{"compound": "Ru2RhNiAl4", "space_group": "R-3m", "method": "PBEsol", "unit cell volume (hexagonal axes) [Å³]": 308.3, "number of atoms in the cell": 24, "volume per atom [Å³]": 12.85}
{"compound": "Ni5AlAs", "space_group": "P4/mmm", "method": "LDA", "cell volume [Å³]": 79.87, "number of atoms in the cell": 7, "volume per atom [Å³]": 11.41}
{"compound": "Li3YAs2", "space_group": "C2/m", "method": "Hartree-Fock", "volume of the unit cell (Z = 2) [Å³]": 227.7}
{"compound": "BPF6", "space_group": "P1", "method": "r²SCAN+rVV10", "unit cell volume [Å³]": 1102, "number of formula units Z": 10, "volume per atom [Å³]": 13.77}